Computed values

Sr2CuP2O8 (space group C2/m) was studied in HSE06 (remark: not the ground state), where its volume of the unit cell equals 373.0 Å³ and its number of atoms in the cell equals 26. Within r2SCAN, the Ti-Pt-Ga compound TiPtGa (space group P63/mmc) is found to have a volume of the unit cell (6 atoms) of 91.68 Å³. Within LDA, ordered Zr0.5Ti0.5O2 (space group P21) is found to have a volume of the unit cell (12 atoms) of 123.4 Å³. Within r2SCAN, BaB2O4 (space group Pnnm) is found to have a volume of the unit cell of 332.6 Å³ and a number of formula units Z of 4. CaIrGe2 (space group Cmcm) was studied in r2SCAN, where its volume of the unit cell equals 304.5 Å³, its number of formula units Z equals 4 and its volume per atom equals 19.03 Å³. Within PBE+D3(BJ), AuInSn (space group I4mm) is found to have a volume of the unit cell (6 atoms) of 135.1 Å³. Within r2SCAN, cesium cobalt germanide (CsCo24Ge26) (space group P-62m) is found to have a volume of the unit cell of 761.4 Å³ and a number of formula units Z of 1. Within SevenNet-l3i5 (machine-learned potential), K3SiF7 (space group P4/mbm) is found to have a volume of the unit cell of 345.1 Å³ and a number of formula units Z of 2. Na2Cr3SbO8 (space group R-3m) was studied in PBE+U, where its volume of the unit cell (hexagonal axes) equals 513.7 Å³, its number of formula units Z equals 3 and its volume per atom equals 12.23 Å³. Within PBEsol, Ti8CN3 (space group C222) is found to have a volume of the unit cell of 300.1 Å³, a number of formula units Z of 2 and a volume per atom of 12.50 Å³. Ba2Mg2AsPO (space group Cmcm) was studied in r2SCAN, where its volume of the unit cell (28 atoms) equals 644.4 Å³. TaMoTe4 (space group Pm) was studied in vdW-DF-cx, where its volume of the unit cell (Z = 1) equals 152.8 Å³. Within SevenNet-l3i5 (machine-learned potential), mercury telluride (HgTe) (space group P6422) is found to have a volume of the unit cell of 198.9 Å³, a number of atoms in the cell of 6 and a volume per atom of 33.14 Å³. rhombohedral BaTiO3 was studied in SevenNet-l3i5+D3(BJ) (machine-learned potential), where its volume of the unit cell (hexagonal axes) equals 197.1 Å³ and its number of atoms in the cell equals 15. the Ce-Zn-Ga-Al compound CeZn2GaAl (space group Imm2) was studied in r2SCAN, where its volume of the unit cell equals 190.8 Å³ and its number of formula units Z equals 2. Within SCAN+rVV10, TiIr2Cu (space group P4/mmm) is found to have a volume of the unit cell (Z = 1) of 53.00 Å³.